Computed values

CsKSnSeS2 [C2/m] by r²SCAN+rVV10 shifted to the HSE06 gap => refractive index at 589 nm (along b) 2.03, refractive index at 589 nm (perpendicular to the bc plane) 2.14, refractive index at 589 nm (along c) 2.22
Nb2PS10 [P21212], interstitial H, in the growth that favours it most by r²SCAN+rVV10 with HSE06 band edges (remark: further charges may be stable) => formation energy with Fermi level at valence band top (charge +1) 0.89 eV, formation energy with Fermi level at valence band top (charge -1) 1.64 eV